Computed values

1. GdPd2Si (space group Pnma): PBE conventional cell volume 289.6 Å³, number of formula units Z 4, volume per atom 18.10 Å³
2. cubic CaBa (space group Fd$\bar{3}$m, No. 227): HISS+SOC unit cell volume 864.0 Å³, number of formula units Z 8, volume per atom 54.00 Å³